First-principles data

Ca2AlSiH2 (R3m) / r2SCAN with the coupling to phonons / electronic specific heat coefficient γ calculated with r2SCAN: 3.32 mJ/(mol K²)
Cu2P (Fm-3m) / r2SCAN with the coupling to phonons / electronic specific heat coefficient γ calculated with r2SCAN: 3.49 mJ/(mol K²)
PdAu2 (I4/mmm) / r2SCAN with the coupling to phonons / electronic specific heat coefficient γ calculated with r2SCAN: 3.13 mJ/(mol K²)
ScMgPd (P-62m) / r2SCAN with the coupling to phonons / electronic specific heat coefficient γ calculated with r2SCAN: 10.47 mJ/(mol K²)